Calculated properties

NaZnAs in P4/nmm | GGA-PBE | total magnetic moment per formula unit 0.00 μB
Co4EuFe in Immm | PBE+U (remark: another spin order may be lower) | total magnetic moment per formula unit 1.83 μB
CoRh2Sn in I4/mmm | GGA-PBEsol | total magnetic moment per formula unit 2.20 μB
Nb24O25 in Pm-3m | r²SCAN | total magnetic moment per formula unit 0.00 μB
RbTbZnTe3 in Cmcm | r²SCAN (remark: 4f moments left out) | total magnetic moment per formula unit 0.00 μB
chalcopyrite cadmium silicon arsenide | HSEsol | total magnetic moment per formula unit 0.00 μB
gallium antimonate in Cmmm | HSE | total magnetic moment per formula unit 0.00 μB
Ac2NpTe6Tl3 in C2/m | r2SCAN+rVV10 | total magnetic moment per formula unit 4.00 μB
NiVSbO6 in Cc | r2SCAN+rVV10 (remark: not the ground state) | total magnetic moment per formula unit 2.00 μB
PbCu2SiS4 in P31 | r²SCAN | total magnetic moment per formula unit 0.00 μB
KNaTe in Pnma | r²SCAN | total magnetic moment per formula unit 0.00 μB
silver hexafluorotantalate in R-3 | r²SCAN | total magnetic moment per formula unit 0.00 μB
MnS6Ti3 in R-3 | mBEEF | total magnetic moment per formula unit 3.30 μB
gamma-silver tungstate in Fd-3m | r²SCAN | total magnetic moment per formula unit 0.00 μB
HfPt6Sc in R-3m | MS2 | total magnetic moment per formula unit 0.00 μB
SrSO4 in I41/a | GGA-PBE | total magnetic moment per formula unit 0.00 μB
NdTl in Cmcm | GGA-PBE (remark: 4f moments left out) | total magnetic moment per formula unit 0.00 μB
rock-salt ZrC in Fm-3m | r²SCAN | total magnetic moment per formula unit 0.00 μB
CoO2Zn in P3m1 | GGA-PBE (remark: not the ground state) | total magnetic moment per formula unit 3.01 μB
Se6Tl3UY2 in C2/m | r2SCAN+rVV10 | total magnetic moment per formula unit 0.00 μB
CuS4V2 in Fd-3m | r2SCAN+D4 | total magnetic moment per formula unit 3.00 μB
Co2Fe3Ni in P4/mmm | revPBE | total magnetic moment per formula unit 12.72 μB
CaCoGeO4 in Pnma | PBE+U | total magnetic moment per formula unit 3.00 μB
NiO3Pd2 in Cm | r2SCAN+U | total magnetic moment per formula unit 0.10 μB